Compound & Space group & Functional & Result \\
\hline
HfPtNi2Si4 & Pm & PET-OMat-S (machine-learned potential) & unit cell volume (8 atoms) 117.7 Å³ \\
Ca2AgCu2 & C2/c & r²SCAN+rVV10 & volume of the conventional unit cell (20 atoms) 417.3 Å³ \\
TiW & P2_1/m & GGA-PBE & conventional cell volume 65.07 Å³; number of formula units Z 2 \\
LaMgGa & P-62m & r²SCAN & conventional cell volume (9 atoms) 230.5 Å³ \\
Ag8Mn7ThF48 & P-1 & r²SCAN+U & conventional cell volume 847.4 Å³; number of formula units Z 1; volume per atom 13.24 Å³ \\
CaSn2F9 & P1 & r²SCAN & unit-cell volume (Z = 2) 405.4 Å³ \\
Al2RhTa3O6F12 & P-3 & r²SCAN+rVV10 & unit cell volume 291.6 Å³; number of atoms in the cell 24 \\
ZnAlAsSe & P3m1 & r²SCAN & cell volume (4 atoms) 91.24 Å³; volume per atom 22.81 Å³ \\
TeAsI & C2/m & sX-LDA & conventional cell volume 359.8 Å³; number of atoms in the cell 12; volume per atom 29.98 Å³ \\
AgAlCr4Se8 & F-43m & r²SCAN & volume of the unit cell 1204 Å³; number of formula units Z 4 \\
LuAlC & P2_1/m & SG4 & conventional cell volume (6 atoms) 90.12 Å³ \\
Ti4ZnCd & Pmmn & r²SCAN & volume of the unit cell 205.2 Å³; number of formula units Z 2 \\
La3SnO & Pm-3m & r²SCAN+rVV10 & unit-cell volume (5 atoms) 127.7 Å³ \\
GeSi2 & P3m1 & GGA-PBEsol & conventional cell volume 252.0 Å³; number of atoms in the cell 12 \\
Mo3Re4Al & Im-3m & GGA-PBEsol & unit cell volume (Z = 2) 235.5 Å³; volume per atom 14.72 Å³ \\
Sr2Ru3O8 & C2/m & PBE0 & cell volume V 357.0 Å³; number of formula units Z 2; volume per atom 13.73 Å³ \\
CdO & Pm-3m & WC & volume of the conventional unit cell 23.93 Å³; number of formula units Z 1; volume per atom 11.96 Å³ \\
Nb4KrF22 & P-1 & r²SCAN+rVV10 & unit cell volume (Z = 1) 404.5 Å³; volume per atom 14.98 Å³ \\
MnWV4 & I-4m2 & r²SCAN & cell volume (12 atoms) 166.7 Å³ \\
HfZrMo4N6 & P3m1 & GGA-PBE & cell volume 128.8 Å³; number of formula units Z 1 \\
Li2Zn4O5 & Pnnm & r²SCAN & volume of the unit cell 240.2 Å³; number of atoms in the cell 22 \\
Rh3S8 & R-3 & r²SCAN & conventional cell volume (hexagonal axes, Z = 3) 551.4 Å³ \\
MgFe2SiP & I4mm & GGA-PBEsol & volume of the conventional unit cell (10 atoms) 130.8 Å³; volume per atom 13.08 Å³ \\
C7H5N3O2 & P-1 & r²SCAN+rVV10 & volume of the unit cell 339.0 Å³; number of atoms in the cell 34 \\